Within HSE06 hybrid DFT, Ag3PSe4 (space group P-43n) is found to have an ε_inf of 7.33, a refractive index n of 2.71, a linear birefringence of 0.000, a below-gap reflectance of 0.212 and an electronic polarisability of 31.0 Å³ per formula unit.